First-principles data

| formula | space group | case | method | result |
|---|---|---|---|---|
| BaCaMnTe3(130) | Cmcm | terminated by Mn over Ba | r²SCAN+rVV10 | local magnetic moment of the topmost Mn atoms 4.26 μB |
| Ba2Cu3O5 | Immm | (101) surface, ending in Ba over O | r²SCAN | local magnetic moment of the topmost Cu atoms 0.17 μB |
| Mn2Sn3O8 | C2/m | (110) surface, ending in O over O and Mn | r²SCAN+U | local magnetic moment of the topmost Mn atoms 3.97 μB |
| CuSeO4·5H2O(01-1) | P-1 | terminated by H (out of SeH) over OH (out of O2H), O (out of OH), H, H (out of OH), O (out of O2H), OH, Se (out of SeH) and H | r²SCAN+rVV10 | local magnetic moment of the topmost Cu atoms 0.74 μB |
| Fe6Ge5 | C2/m | (021) surface, ending in Ge (out of 3 Ge) over 2 Ge (out of 3 Ge) and 2 Fe | r²SCAN | local magnetic moment of the topmost Fe atoms 2.70 μB |
| MnCo5Al6(100) | Cmmm | terminated by MnCo5Al6 over MnCo5Al6 | r²SCAN | local magnetic moment of the topmost Co atoms 1.17 μB; local magnetic moment of the topmost Mn atoms 3.91 μB |
| C10H12MnN2O6(110) | C2/c | terminated by H (out of NH2) over H (out of CH), H (out of OH), C (out of C2H), C, H, H, CH (out of C2H), O (out of OH), C (out of CH), NH (out of NH2) and CO | r²SCAN+rVV10 | local magnetic moment of the topmost Mn atoms 4.23 μB |
| BaRuO4 | P21/c | (011) surface, ending in O over O and BaRu | r²SCAN | local magnetic moment of the topmost Ru atoms 0.78 μB |
| MnFeSi2O6 | C2/c | (110) surface, ending in O over Mn | r²SCAN+U | local magnetic moment of the topmost Mn atoms 4.02 μB; local magnetic moment of the topmost Fe atoms 3.38 μB |
| LiGdCl4 | I41/a | (101) surface, ending in Cl over Li | r²SCAN | local magnetic moment of the topmost Gd atoms 6.95 μB |
| α-NiMoO4(110) | C2/m | terminated by half a layer of O over Mo | r²SCAN+U | local magnetic moment of the topmost Ni atoms 1.66 μB |
| C14 NbCo2 | P63/mmc | (10-10) surface, ending in Nb2Co over 2 Co | r²SCAN | local magnetic moment of the topmost Co atoms 1.93 μB; local magnetic moment of the topmost Nb atoms 0.04 μB |
| V3GaN | Cmcm | (010) surface, ending in Ga over 2 V | r²SCAN | local magnetic moment of the topmost V atoms 0.53 μB |
| BaPt2O6(10-11) | P-31m | terminated by 2 O over Pt | r²SCAN | local magnetic moment of the topmost Pt atoms 0.37 μB |
| Cu(SCN)2 | P-1 | (001) surface, ending in S over C | r²SCAN+rVV10 | local magnetic moment of the topmost Cu atoms 0.48 μB |
| Np(P2S6)2(110) | I4_1/a | terminated by S over 2 S, S, P, P and S | r²SCAN | local magnetic moment of the topmost Np atoms 2.96 μB |
| Sc3FeSi3(100) | C2/m | terminated by half a layer of Sc over half a layer of Si, half a layer of Si, half a layer of ScFe, half a layer of ScFe, half a layer of Si, Si, Sc, half a layer of Si, half a layer of Sc and Sc | r²SCAN | local magnetic moment of the topmost Fe atoms 1.80 μB |
| L10 FePd(100) | - | terminated by half a layer of Fe over Pd | r²SCAN | local magnetic moment of the topmost Fe atoms 3.25 μB; local magnetic moment of the topmost Pd atoms 0.37 μB |
| Y3Co3Al(010) | Cmcm | terminated by 2 Y over Co | r²SCAN | local magnetic moment of the topmost Co atoms 1.53 μB |
| Mg3Fe4V6O24 | P-1 | (021) surface, ending in half a plane of O over O, O, O, O, half a plane of O and O | r²SCAN+U | local magnetic moment of the topmost Fe atoms 3.89 μB |
| ScFeC2(111) | P4/nmm | terminated by C over ScC | r²SCAN | local magnetic moment of the topmost Fe atoms 2.38 μB |